Simulation summary

La2Si3O9 (P63/m) was studied in r²SCAN+rVV10, where its volume of the conventional unit cell (Z = 2) equals 397.0 Å³.
ZnTiO3 (P-1) was studied in HSE, where its volume of the conventional unit cell equals 142.9 Å³ and its number of formula units Z equals 2.